[r²SCAN] rubidium barium tantalum oxide RbBa2TaO5 (No. 71), +1.6% (010) biaxial strain (remark: without LO-TO splitting): maximum zone-center phonon frequency (no LO-TO splitting) = 672 cm^-1
[r²SCAN] zinc antimonide ZnSb2 (No. 98) (remark: without LO-TO splitting): maximum zone-center phonon frequency (no LO-TO splitting) = 176 cm^-1
[r2SCAN+U] magnesium nickel aluminum oxide Mg14NiAlO16 (No. 47) (remark: without LO-TO splitting): maximum zone-center phonon frequency (no LO-TO splitting) = 720 cm^-1
[r²SCAN] InGa3AsBi3 (No. 160), cell parameters taken from InGa3AsSb3 (remark: without LO-TO splitting): maximum zone-center phonon frequency (no LO-TO splitting) = 260 cm^-1
[GGA-PBEsol] hafnium titanium silicide HfTiSi (No. 129) (remark: without LO-TO splitting): maximum zone-center phonon frequency (no LO-TO splitting) = 366 cm^-1
[rVV10] titanium selenide TiSe3 (No. 11), +2.4% shear, axes [010] and [100] (remark: without LO-TO splitting): maximum zone-center phonon frequency (no LO-TO splitting) = 308 cm^-1
[r2SCANh] HgZnSi2As3P (Pc) (remark: without LO-TO splitting): maximum zone-center phonon frequency (no LO-TO splitting) = 453 cm^-1
[r2SCAN+U] lanthanum aluminum chromium oxide La3Al2CrO9 (No. 164) (remark: has imaginary modes; without LO-TO splitting): maximum zone-center phonon frequency (no LO-TO splitting) = 799 cm^-1
[HSE06+D3] PoSe2 (C2/m) (remark: doubtful: the cell's symmetry or starting geometry may have kept it from a lower structure; without LO-TO splitting): maximum zone-center phonon frequency (no LO-TO splitting) = 244 cm^-1
[r2SCAN+rVV10] CuC4N2H4Cl2 (No. 12) (remark: without LO-TO splitting): maximum zone-center phonon frequency (no LO-TO splitting) = 3229 cm^-1
[GGA-PBEsol] manganese oxide Mn8O (No. 225) (remark: doubtful; without LO-TO splitting): maximum zone-center phonon frequency (no LO-TO splitting) = 550 cm^-1
[r2SCAN+U] CrP3O9 (No. 15) (remark: has imaginary modes; without LO-TO splitting): maximum zone-center phonon frequency (no LO-TO splitting) = 1336 cm^-1